{"formula": "Hf2ZrSnSe8", "sg": "P3m1", "case": "+3.6% shear strain between [11-20] and [0001]", "xc": "PET-OMat-S+D3(BJ) (machine-learned potential)", "E(ε) − E(0) [meV/atom]": 1.374, "shear stress [GPa]": 0.480}
{"formula": "La₃MgC", "sg": "Pm-3m", "xc": "DFT (r2SCAN)", "La 5d PDOS at EF (states/eV/La atom)": 1.54, "La 4f PDOS at EF (states/eV/La atom)": 0.13, "C 2p PDOS at EF (states/eV/C atom)": 0.59}
{"formula": "TaSbF₁₀", "sg": "P-1", "case": "valence-band holes", "xc": "HSE06 + spin-orbit coupling", "remark": "The holes are so heavy that they may hop rather than move in bands, which the calculation assumes", "Seebeck coefficient α for a doping density of 1e+18/cm³ at 900 K [μV/K]": 912, "Seebeck coefficient α for a doping density of 1e+19/cm³ at 900 K [μV/K]": 713, "Seebeck coefficient α for a doping density of 1e+20/cm³ at 900 K [μV/K]": 515, "Seebeck coefficient α for a doping density of 1e+21/cm³ at 900 K [μV/K]": 318}
{"formula": "I41/amd TaBO4(100) on Pm-3m ScF3(110)", "xc": "r2SCAN+rVV10", "work per unit area to separate the interface into two free surfaces [J/m²]": 2.05, "shortest interfacial contact distance [angstrom]": 1.96, "interface dipole [eV]": -1.21}